Compound, Symmetry, Method, Remark, Result, measured
CaGdAgF6, P-6, r²SCAN, -, energy above the hull (EAH) 0.0 meV atom⁻¹; cohesive energy Ec 5.23 eV per atom; crystallographic density Dx 6.01 g/cm^3, -
Y2Cr4Ga3N3, C2/c, r²SCAN, -, energy above the hull (EAH) 46 meV atom⁻¹; cohesive energy Ec 4.57 eV per atom; crystallographic density Dx 6.45 g/cm^3, -
ZrVI6, P-31m, r2SCAN+U+rVV10, -, energy above the hull (EAH) 3 meV atom⁻¹; crystallographic density Dx 4.97 g/cm^3; ΔHf (incl. SOC) -0.933 eV per atom, -
CuScS2, C2/m, r²SCAN, -, energy above the hull (EAH) 28 meV atom⁻¹; cohesive energy Ec 4.92 eV per atom; crystallographic density Dx 3.80 g/cm^3, -
CdH2P2O7, C2/c, r²SCAN, -, energy above the hull (EAH) 0.0 meV atom⁻¹; cohesive energy Ec 4.62 eV per atom; crystallographic density Dx 3.50 g/cm^3, -
LaSnTe3, C2/m, r2SCAN+rVV10, -, energy above the hull (EAH) 111 meV atom⁻¹; cohesive energy Ec 4.03 eV per atom; crystallographic density Dx 5.99 g/cm^3; ΔHf (incl. SOC) -0.980 eV per atom, -
K2PrCl5, Pnma, r2SCAN+rVV10, 4f levels left out, energy above the hull (EAH) 0.0 meV atom⁻¹; crystallographic density Dx 3.03 g/cm^3, -
La2ScAlO6, P21/c, r²SCAN, -, energy above the hull (EAH) 17 meV atom⁻¹; cohesive energy Ec 6.96 eV per atom; crystallographic density Dx 6.12 g/cm^3, -
CsH2ClF8, P-1, r²SCAN, -, energy above the hull (EAH) 46 meV atom⁻¹; cohesive energy Ec 2.53 eV per atom; crystallographic density Dx 2.80 g/cm^3, -
LaFeWO6, Pc, r2SCAN+U, -, energy above the hull (EAH) 116 meV atom⁻¹; crystallographic density Dx 6.76 g/cm^3, -
LaCuSnTeSe2, Cmcm, r2SCAN+rVV10, -, energy above the hull (EAH) 131 meV atom⁻¹; cohesive energy Ec 4.30 eV per atom; crystallographic density Dx 6.11 g/cm^3; ΔHf (incl. SOC) -1.000 eV per atom, -
CsBiTeO6, P312, r²SCAN, -, energy above the hull (EAH) 27 meV atom⁻¹; cohesive energy Ec 3.69 eV per atom; crystallographic density Dx 5.41 g/cm^3; ΔHf (incl. SOC) -1.154 eV per atom, -
C30H22, P-1, r2SCAN+rVV10, -, energy above the hull (EAH) 156 meV atom⁻¹; cohesive energy Ec 5.42 eV per atom; crystallographic density Dx 1.32 g/cm^3, -
Cs3KMg2I8, P-3m1, r2SCAN+rVV10, -, energy above the hull (EAH) 61 meV atom⁻¹; cohesive energy Ec 2.82 eV per atom; crystallographic density Dx 3.68 g/cm^3; ΔHf (incl. SOC) -1.478 eV per atom, -
Cs2Mg3SnAs4, Cm, r2SCAN+rVV10, -, energy above the hull (EAH) 3 meV atom⁻¹; cohesive energy Ec 2.97 eV per atom; crystallographic density Dx 4.23 g/cm^3; ΔHf (incl. SOC) -0.697 eV per atom, -
Cs2CrBr2Cl2, Cmce, r2SCAN+U+rVV10, -, energy above the hull (EAH) 0.0 meV atom⁻¹; crystallographic density Dx 3.91 g/cm^3, -
NaCuCrCl6, C2, r2SCAN+U, -, energy above the hull (EAH) 27 meV atom⁻¹; crystallographic density Dx 2.87 g/cm^3, -
γ-yttrium trihydride, P-3c1, r²SCAN, -, energy above the hull (EAH) 0.0 meV atom⁻¹; cohesive energy Ec 3.50 eV per atom; crystallographic density Dx 3.99 g/cm^3, density = 3.946 g/cm³ (hexagonal)
Na5Er4Si4O16F, I-4, r²SCAN, 4f levels left out, energy above the hull (EAH) 3 meV atom⁻¹; crystallographic density Dx 5.53 g/cm^3, -
FrZn2Br5, P21/m, r2SCAN+rVV10, -, energy above the hull (EAH) 49 meV atom⁻¹; crystallographic density Dx 4.79 g/cm^3; ΔHf (incl. SOC) -1.239 eV per atom, -
PbGdAgS3, C2/m, r²SCAN, -, energy above the hull (EAH) 21 meV atom⁻¹; cohesive energy Ec 4.32 eV per atom; crystallographic density Dx 6.70 g/cm^3; ΔHf (incl. SOC) -1.174 eV per atom, -
Rb2CeCu3F12, R-3m, r2SCAN+U, -, energy above the hull (EAH) 51 meV atom⁻¹; crystallographic density Dx 4.22 g/cm^3, -
CuSeF6, P-1, r2SCAN+U, -, energy above the hull (EAH) 143 meV atom⁻¹; crystallographic density Dx 4.17 g/cm^3, -
SrTc2F11, I4/mcm, r²SCAN, -, energy above the hull (EAH) 0.0 meV atom⁻¹; cohesive energy Ec 4.49 eV per atom; crystallographic density Dx 3.77 g/cm^3, -